Computed values

Q: What does DFT-r2SCAN give for an ordered ScP0.5As0.5(11-20) slab [R-3m] (3.8 Å thick film)?
A: The surface EA is 3.9 eV.

Task: estimate the DFT-r2SCAN result for Pt2Zn [Pnma].
Answer: ΔHf -0.4 eV atom⁻¹